DFT results

1. Ni4 O9 Ta2 (space group P-3c1, No. 165), for T = 600 K: r²SCAN+U intragranular κ$_{lat}$ along the a axis (grain size 100 nm) 3.0 W/mK, κ$_{L}$ along b in a single 100 nm grain 3.0 W/mK, grain-interior phonon thermal conductivity parallel to c at 100 nm grain size 2.5 W/mK
2. Cs2 O4 Zn3 (space group Ibam, No. 72), for T = 300 K: DFT (r2SCAN) intragranular κ$_{lat}$ along the a axis (grain size 100 nm) 3.4 W/mK, κ$_{L}$ along b in a single 100 nm grain 2.4 W/mK, grain-interior phonon thermal conductivity parallel to c at 100 nm grain size 0.94 W/mK
3. Mg1 O4 Se1 (space group Cmcm, No. 63), for T = 300 K: DFT (r2SCAN) intragranular κ$_{lat}$ along the a axis (grain size 100 nm) 8.0 W/mK, κ$_{L}$ along b in a single 100 nm grain 5.3 W/mK, grain-interior phonon thermal conductivity parallel to c at 100 nm grain size 5.7 W/mK
4. Sn2TeAt2 (space group R-3m), at 300 K: r²SCAN+rVV10 intragranular κ$_{lat}$ along the a axis (grain size 100 nm) 1.0 W/mK, κ$_{L}$ along b in a single 100 nm grain 1.0 W/mK, grain-interior phonon thermal conductivity parallel to c at 100 nm grain size 0.37 W/mK